When a substitutionally disordered alloy of (Ti0.75Zr0.25)2S (Pnnm, #58) is calculated with DFT (r2SCAN), the formation enthalpy is -1.19 eV/atom.
When Mg2VO4 (C2/m, #12) is calculated with r2SCAN+D3(BJ), the formation enthalpy is -2.75 eV/atom.